First-principles data

When an YF₃ (101)/ZrSe₂ (0001) stack is calculated with r²SCAN+rVV10, the work of interfacial separation is 0.25 J/m^2, the closest atomic contact across the interface is 2.98 Å and the interface dipole Δ is 0.25 eV. We ran r²SCAN+rVV10 on an In (101)/SnF₄ (001) stack (remark: this method failed a lab check: work of separation) and found that its work of interfacial separation is 0.51 J/m^2. We ran r²SCAN+rVV10 on P63mc InN(11-20) on C2/c V2Se9(110) and found that its work of interfacial separation is 1.11 J/m^2, its closest atomic contact across the interface is 1.80 Å and its interface dipole Δ is -0.26 eV. We ran r²SCAN+rVV10 on a Co₂FeAl (100)/AlInN₂ (100) [wurtzite (11-20)] stack (remark: this method failed a lab check: work of separation) and found that its work of interfacial separation is 2.37 J/m^2. When Fm-3m MgSe(100) on R3m BaTiO3(11-20) is calculated with r²SCAN+rVV10, the work of interfacial separation is 0.94 J/m^2, the closest atomic contact across the interface is 2.02 Å and the interface dipole Δ is 1.33 eV. When Cu₃Au (111) on a ZnF₂ (110) substrate is calculated with r²SCAN+rVV10 (remark: this method failed a lab check: a work of adhesion's change between two substrates), the work of separation (WoS) is 0.67 J/m^2, the min(W_sep, 2γ_metal) is 0.67 J/m^2 and the Young's contact angle is 126 degrees. When a NiSi₂ (110)/GaSb (110) stack is calculated with r²SCAN+rVV10 (remark: this method failed a lab check: work of separation), the work of interfacial separation is 1.08 J/m^2. We ran r²SCAN+rVV10 on Ga (010) on a graphite-type C (0001) substrate (remark: this method failed its lab check) and found that its work of separation (WoS) is 0.33 J/m^2, its min(W_sep, 2γ_metal) is 0.33 J/m^2 and its Young's contact angle is 139 degrees. As measured, Ga on C (graphite) has a work of adhesion of 0.16 J/m² (1273 K, liquid metal, contact angle). We ran r²SCAN+rVV10 on a Ta (110)/Mg₃BN₃ (101̄0) stack (remark: this method failed a lab check: work of separation) and found that its work of interfacial separation is 2.14 J/m^2. We ran r²SCAN+rVV10 on Pm-3m ZrRu(110) on F-43m LuNiSb(110) (remark: this method failed a lab check: work of separation) and found that its work of interfacial separation is 3.37 J/m^2. When a Sc₅Si₃ (0001)/NiSi₂ (111) stack, lattice match 2 is calculated with r²SCAN+rVV10, the work of interfacial separation is 2.50 J/m^2, the closest atomic contact across the interface is 2.39 Å and the Φ(Sc₅Si₃) − Φ(NiSi₂) is -2.19 eV. We ran r²SCAN+rVV10 on P63mc MoN(10-10) on Pnma SrRuO3(010) and found that its work of interfacial separation is 3.43 J/m^2, its closest atomic contact across the interface is 1.94 Å and its Φ(MoN) − Φ(SrRuO₃) is 0.05 eV.